Calculated properties

At the r2SCAN+U+rVV10 level, Fe3Br8 in C2/m, monoclinic shows an E_hull of 45 meV atom⁻¹ and a calculated density of 4.10 g/cc.
According to r2SCAN+DMFT at 600 K with a fixed double counting, AgCoHf4 in F-43m, cubic (double counting: fixed, bands: r2scan, kelvin: 600) has a magnetic-ion character at the poorer band edge in DMFT, set to 0 if gapless or if a wide band determines the gap of 0.00 %.
According to r2SCAN meta-GGA, Zn2CuCa2P3 in P63/mmc, hexagonal has a hole effective mass in the ab plane of 0.23 m0 and a hole effective mass along the c axis of 2.5 m0.
At the HSE06 hybrid DFT level, RuNi5 in Amm2 (+2.4% biaxial strain in the (010) plane) (remark: doubtful: the cells may be in different spin or electronic states, so their differences needn't come from the stated change) shows a magnetic moment per atom of 0.93 μB per atom.
According to r2SCAN meta-GGA, In5ZnBa6 in Cmmm, orthorhombic has a mean Bader charge on barium atoms of 1.11 e, a mean Bader charge on zinc atoms of -0.91 e and a mean Bader charge on indium atoms of -1.15 e.
According to r2SCAN meta-GGA, AuPd2Sr2 in Immm, orthorhombic has a Vzz at the Sr nucleus of 3.92 ×10²¹ V/m², a quadrupole asymmetry parameter for strontium of 0.97, a modulus of the strontium nuclear quadrupole coupling e²Qq/h of 28.9 MHz, a highest Sr NQR frequency of 4.44 MHz, a Vzz at the Pd nucleus of 13.8 ×10²¹ V/m² and a quadrupole asymmetry parameter for palladium of 0.48.
According to HSE06 hybrid DFT, the (11-20) surface of GaAuHf4N2 in P-6m2, hexagonal (thickness t = 8.0 Å) (remark: doubtful: the k-mesh, or the interpolation on it, may be too coarse) has a density of states within about 0.2 eV of the Fermi energy of 0.456 states/eV per atom.
According to DFT-LDA, Ga3NP2 in I-4m2 has a computed band-gap energy of 0.21 eV.